DFT results

We ran r²SCAN on Ti2RuGe2 [P4/mbm] and found that its cell volume (10 atoms) is 153.9 Å³ and its volume per atom is 15.39 Å³. When body-centered cubic tantalum is calculated with r²SCAN, the cell volume (2 atoms) is 36.12 Å³. We ran r²SCAN on Y5Rh4Pd [P4/mmm] and found that its cell volume (Z = 1) is 202.2 Å³ and its volume per atom is 20.22 Å³. When Fe3Co2Ni [P4/mmm] is calculated with PET-OMat-S (machine-learned potential), the cell volume is 68.76 Å³, the number of atoms in the cell is 6 and the volume per atom is 11.46 Å³. When P4SeS5 [P1] is calculated with rev-vdW-DF2 (remark: doubtful: it relaxed to a cell whose proportions differ from the given one's by over 8%), the cell volume is 447.6 Å³ and the number of atoms in the cell is 20. We ran HSE06 on CuSi2P3 [Cm] and found that its cell volume is 215.4 Å³ and its number of formula units Z is 2. When Sn2CdSeTe2 [P21/m] is calculated with PET-OMat-S (machine-learned potential), the cell volume is 359.0 Å³, the number of atoms in the cell is 12 and the volume per atom is 29.92 Å³. When Fe3O4 (iron(II,III) oxide) [C2/m] is calculated with r2SCAN+U, the cell volume is 606.5 Å³ and the number of atoms in the cell is 56. When BiSbSeTe2 [C2/m] is calculated with LDA, the cell volume is 607.8 Å³, the number of atoms in the cell is 20 and the volume per atom is 30.39 Å³. When Y3ThIrBr5 [Cm] is calculated with r2SCAN+rVV10, the cell volume (Z = 2) is 612.4 Å³. When B2 ruthenium monosilicide is calculated with PBEsol, the cell volume is 24.77 Å³, the number of formula units Z is 1 and the volume per atom is 12.38 Å³. We ran WC on AgCu7 [Fm-3m] and found that its cell volume (Z = 4) is 386.5 Å³ and its volume per atom is 12.08 Å³. We ran r²SCAN on Ca4AsPO [I4mm] and found that its cell volume (Z = 2) is 309.8 Å³. When Pt5Li4 [I4/mmm] is calculated with GAM, the cell volume is 279.2 Å³ and the number of formula units Z is 2. We ran r²SCAN on V2WFe [Pmma] and found that its cell volume is 108.3 Å³, its number of formula units Z is 2 and its volume per atom is 13.54 Å³. When Cu7Ni5Al4 [P-43m] is calculated with PET-OMat-S (machine-learned potential), the cell volume (Z = 1) is 189.7 Å³ and the volume per atom is 11.86 Å³.